Simulation summary

DFT (PBEsol) run on CuTi3 in I4/mmm finished: conventional cell volume = 120.4 Å³, number of atoms in the cell = 8
r2SCAN+rVV10 run on BiTl2NaF6 in Fm-3m finished: conventional cell volume (40 atoms) = 700.4 Å³, volume per atom = 17.51 Å³
DFT-LDA run on Co9NbTa2 in P4/mmm finished: conventional cell volume = 135.6 Å³, number of atoms in the cell = 12, volume per atom = 11.30 Å³
DFT (PBEsol) run on ordered Ba0.25Sr0.75Te in Pm-3m finished: conventional cell volume (8 atoms) = 301.5 Å³, volume per atom = 37.69 Å³
r2SCAN+rVV10 run on Cu2La in P6/mmm finished: conventional cell volume (3 atoms) = 60.84 Å³
revPBE+D3 run on Pb2Nb2O15Se4 in C2/c (remark: D3 may have made this false) finished: conventional cell volume = 1457 Å³, number of atoms in the cell = 92
DFT (PBEsol) run on Pd6AuCr in P4/mmm (remark: not the ground state) finished: conventional cell volume (Z = 1) = 117.0 Å³
MACE-MPA-0 (machine-learned potential) run on Al2TiSr3O9 in P-3m1 finished: conventional cell volume (Z = 1) = 174.9 Å³